DFT results

We ran MACE-MPA-0 (machine-learned potential) on NNb [I4₁md] and found that its cell volume V is 88.02 Å³ and its number of atoms in the cell is 8.
When As₂BaMn₂ [I4/mmm] is calculated with DFT-PBEsol, the cell volume V is 208.7 Å³, the number of atoms in the cell is 10 and the volume per atom is 20.87 Å³.
When Lu2S2Te [Immm] is calculated with WC, the cell volume V is 271.6 Å³, the number of atoms in the cell is 10 and the volume per atom is 27.16 Å³.
We ran DFT-PBEsol on ordered Ba₀.₈₇₅Sr₀.₁₂₅O [P6̄m2] and found that its cell volume V is 311.5 Å³ and its number of atoms in the cell is 16.
When ordered Sc₀.₄In₀.₄Al₀.₂N [C2/m] is calculated with DFT-r2SCAN, the cell volume V is 227.3 Å³ and the number of atoms in the cell is 20.
We ran DFT-PBE on CeIn₃Ni₆ [P6/mmm] and found that its cell volume V (10 atoms) is 161.1 Å³.
When AgLaSb₂ [P4/nmm] is calculated with optB86b-vdW, the cell volume V (8 atoms) is 209.5 Å³.
We ran SevenNet-0 (machine-learned potential) on HfO₉Sn₃Ti₂ [P4mm] and found that its cell volume V (Z = 1) is 209.0 Å³.
When MgMn₄N₅ [P1] is calculated with DFT-r2SCAN, the cell volume V (Z = 1) is 111.1 Å³.
When BaS₃Sn [R3m] is calculated with DFT-PBE, the cell volume V (hexagonal axes, 15 atoms) is 399.4 Å³.
We ran DFT-PBE on AgSbSe₂ [P3m1] and found that its cell volume V is 123.8 Å³ and its number of formula units Z is 1.
We ran r²SCAN+rVV10 on layered LiNbO₂ and found that its cell volume V is 75.52 Å³ and its number of formula units Z is 2.
We ran DFT-r2SCAN on AsLa₂Rh₈ [Amm2] and found that its cell volume V (Z = 2) is 390.7 Å³.
We ran DFT-PBEsol on CdHg₂ [I4/mmm] and found that its cell volume V (Z = 2) is 134.8 Å³ and its volume per atom is 22.46 Å³.
We ran PET-MAD-S 1.6+D3(BJ) (machine-learned potential) on ZnO [P63/mmc] and found that its cell volume V is 53.29 Å³, its number of atoms in the cell is 4 and its volume per atom is 13.32 Å³.
When NbO₅Ta [Pmc2₁] is calculated with DFT-PBE, the cell volume V (14 atoms) is 248.9 Å³.
We ran GFN1-xTB (tight binding) on SiGe [P-6m2] and found that its cell volume V (4 atoms) is 92.72 Å³.
When Au₂InSn [R3̄m] is calculated with MACE-MPA-0 (machine-learned potential) (remark: doubtful: it relaxed to a cell whose proportions differ from the given one's by over 8%), the cell volume V (hexagonal axes, 12 atoms) is 287.1 Å³.
We ran rev-vdW-DF2 on Ba₃GaZn [Cmcm] and found that its cell volume V is 758.4 Å³, its number of atoms in the cell is 20 and its volume per atom is 37.92 Å³.
We ran GFN1-xTB (tight binding) on C₃Ge₂PbSi₄ [P3m1] and found that its cell volume V is 160.5 Å³, its number of atoms in the cell is 10 and its volume per atom is 16.05 Å³.
We ran r²SCAN+rVV10 on GaMn₄S₄Se₄ [F4̄3m] and found that its cell volume V (52 atoms) is 1022 Å³.
When RbLiCdSe2 [I-4m2] is calculated with vdW-DF3-opt2, the cell volume V (Z = 2) is 264.6 Å³.
When ordered Sc₀.₂₅In₀.₂₅Ga₀.₅N [P3m1] is calculated with PET-OMat-S (machine-learned potential), the cell volume V is 108.5 Å³ and the number of atoms in the cell is 8.
We ran DFT-r2SCAN on YNbN2O [Ima2] and found that its cell volume V is 250.4 Å³ and its number of atoms in the cell is 20.